Calculated properties

Compound & Symmetry & Case & Method & Remark & Result \\
\hline
Al$_{4}$YSr & F$\bar{4}$3m, #216 & - & GGA-PBEsol & - & density of states within about 0.4 eV of the Fermi energy 0.543 states/eV per atom \\
Al$_{2}$CuYb & C2/m, #12 & - & GGA-PBEsol & doubtful: the average over energy may be far from the value at the Fermi level itself, and can even change the other way & density of states within about 0.4 eV of the Fermi energy 2.594 states/eV per atom \\
Mo$_{6}$As$_{5}$P & P$\bar{6}$2m, #189 & - & r2SCAN meta-GGA & - & density of states within about 0.4 eV of the Fermi energy 0.435 states/eV per atom \\
SnNi$_{8}$Mg$_{3}$ & Cm, #8 & neutral point defect V$_\text{Ni}$ (site 3 of 4), periodic cell with 36 atoms & HSE06 hybrid DFT & - & density of states within about 0.4 eV of the Fermi energy 0.590 states/eV per atom \\
Si11C & P-4m2 & neutral Si vacancy (site 4 of 6), 48-atom cell & AM05 & - & density of states within about 0.4 eV of the Fermi energy 0.132 states/eV per atom \\
AlB3P2As2 & P3m1 & Se substituting for P (site 1 of 2), 1 in 8 & HSE06 hybrid DFT & - & density of states within about 0.4 eV of the Fermi energy 0.109 states/eV per atom \\
Al$_{6}$TiSc & P4/mmm, #123 & point defect Si$_\text{Al}$ (next to 8 Al, 2 Sc and 2 Ti), substituted fraction x = 1/24 & r2SCAN meta-GGA & - & density of states within about 0.4 eV of the Fermi energy 0.420 states/eV per atom \\
Sc7Ni2Te2 & Imm2 & -3% uniaxial strain along [100] & DFT-LDA & - & density of states within about 0.4 eV of the Fermi energy 0.937 states/eV per atom \\
Zn$_{3}$Au & I4/mmm, #139 & - & GGA-PBEsol & - & density of states within about 0.4 eV of the Fermi energy 0.236 states/eV per atom \\
Cu$_{4}$Nb$_{4}$TaSi$_{4}$ & I4/m, #87 & neutral point defect V$_\text{Nb}$, periodic cell with 26 atoms & HSE12s & - & density of states within about 0.4 eV of the Fermi energy 0.313 states/eV per atom \\
PtPd$_{3}$Sr$_{4}$As$_{4}$ & C2, #5 & - & optB88-vdW & - & density of states within about 0.4 eV of the Fermi energy 0.435 states/eV per atom \\
Cr$_{2}$Mo$_{6}$Ti$_{3}$Zr & R3m, #160 & - & r2SCAN meta-GGA & - & density of states within about 0.4 eV of the Fermi energy 0.632 states/eV per atom \\
YC$_{12}$ & Fm$\bar{3}$m, #225 & fixed YB$_{12}$ cell & HSE06 hybrid DFT & - & density of states within about 0.4 eV of the Fermi energy 0.252 states/eV per atom \\
Ca6Zn5Sn & Immm & - & r2SCAN meta-GGA & - & density of states within about 0.4 eV of the Fermi energy 0.520 states/eV per atom \\
MgZrGa6 & P4/mmm & neutral Ga-on-Mg antisite, 32-atom cell & r2SCAN+rVV10 & - & density of states within about 0.4 eV of the Fermi energy 0.341 states/eV per atom \\
Ti10B5CSi4 & Pm & -0.5% uniaxial strain along [100] & r2SCAN meta-GGA & - & density of states within about 0.4 eV of the Fermi energy 0.436 states/eV per atom; strain energy 0.239 meV/atom; longitudinal stress in uniaxial tension (+) or compression (−) -0.842 GPa \\
ZrRu6P4 & P-6m2 & neutral P-on-Ru antisite (4-fold site), 33-atom cell & r2SCAN meta-GGA & - & density of states within about 0.4 eV of the Fermi energy 0.387 states/eV per atom \\
Cd$_{2}$GeSn$_{3}$Se$_{6}$ & C2/m, #12 & - & HISS & - & density of states within about 0.4 eV of the Fermi energy 0.089 states/eV per atom \\
Zr2Co & I4/mcm & - & DFT-LDA & - & density of states within about 0.4 eV of the Fermi energy 1.135 states/eV per atom \\
perovskite rubidium copper trifluoride & I4/mcm, #140 & - & HSE03 & - & density of states within about 0.4 eV of the Fermi energy 0.176 states/eV per atom; Voigt–Reuss–Hill shear modulus 22.79 GPa; Hill Young's modulus E$_{H}$ 56.24 GPa; elastic constant C$_{11}$ 51.68 GPa; elastic constant C$_{12}$ 10.84 GPa; elastic constant C$_{13}$ 24.37 GPa \\
TaVSi2P2 & P4mm & - & WC & - & density of states within about 0.4 eV of the Fermi energy 0.255 states/eV per atom \\
Bi$_{2}$CoBa & Cmcm, #63 & nonmagnetic calculation & N12 & - & density of states within about 0.4 eV of the Fermi energy 0.822 states/eV per atom \\
NiCoB$_{2}$ & Pm, #6 & - & optB88-vdW & - & density of states within about 0.4 eV of the Fermi energy 0.478 states/eV per atom \\
TiRu3Al2 & P4/mmm & - & HSE06 hybrid DFT & - & density of states within about 0.4 eV of the Fermi energy 0.431 states/eV per atom \\